DFT results

Formula; Symmetry; Functional; Y 4d contribution to N(EF) in states per eV per Y atom; Ge 4s contribution to N(EF) in states per eV per Ge atom; Ge 4p contribution to N(EF) in states per eV per Ge atom; Si 3p contribution to N(EF) in states per eV per Si atom
Y4GeSi3; Pmm2, no. 25; DFT-r2SCAN; 0.70; 0.005; 0.16; 0.16